DFT results

Q: What does PBEsol+DMFT give for Cu1 Hf3 Ru2 (space group P4/mmm)?
A: The electronic heat capacity coefficient γ is 6.714 mJ/(mol K²).

Task: estimate the r2SCAN meta-GGA result for Rh2PdIn4 (space group I4/mmm).
Answer: energy above hull 48 meV/atom, cohesive energy 3.99 eV/atom, states at Fermi level 0.40 per eV per atom, unenhanced Sommerfeld coefficient 6.51 mJ/(mol K²) and density 9.76 g/cm³

Task: estimate the r2SCAN meta-GGA result for Li4 P2 Sr1 (space group R-3m).
Answer: isochoric heat capacity (50 K) 23.1 J/(mol K), isochoric heat capacity (100 K) 68.6 J/(mol K), isochoric heat capacity (200 K) 126.0 J/(mol K), isochoric heat capacity (298 K) 149.1 J/(mol K), isochoric heat capacity (600 K) 167.3 J/(mol K) and isochoric heat capacity (1000 K) 172.2 J/(mol K)

Q: What does PBEsol+DMFT give for FePdN2 (space group I-42d)?
A: The electronic heat capacity coefficient γ is 9.248 mJ/(mol K²).

Q: What does r2SCAN+rVV10 give for non-crystalline hafnium oxynitride (HfO0.8N0.8) (remark: a learned potential made the glass)?
A: The vibrational entropy at 300 K is 2.53 k_B per atom and the zero-point energy is 67.4 meV/atom.

Task: estimate the r2SCAN meta-GGA result for Sc3NiN (space group Cmcm).
Answer: energy above hull 90 meV/atom, cohesive energy 5.30 eV/atom, states at Fermi level 0.64 per eV per atom, unenhanced Sommerfeld coefficient 7.55 mJ/(mol K²) and density 4.36 g/cm³

Q: What does harmonic phonons (r2SCAN+U+rVV10, with PBEsol+U's Born charges) give for Al1 Cl4 O2 W1 (space group C2/m)?
A: The ratio of the lowest phonon gap's upper edge to its lower (1 if there is no gap) by r2SCAN+U is 1.1, the zero-point energy by r2SCAN+U is 54.5 meV per atom, the vibrational entropy at 298 K by r2SCAN+U is 196.8 J/(mol K) and the harmonic heat capacity at 298 K by r2SCAN+U is 165.6 J/(mol K).

Task: estimate the r2SCAN meta-GGA result for B12 H12 Tl2 (space group Fm-3).
Answer: isochoric heat capacity (50 K) 75 J/(mol K), isochoric heat capacity (100 K) 94 J/(mol K), isochoric heat capacity (200 K) 153 J/(mol K), isochoric heat capacity (298 K) 250 J/(mol K), isochoric heat capacity (600 K) 437 J/(mol K) and isochoric heat capacity (1000 K) 536 J/(mol K)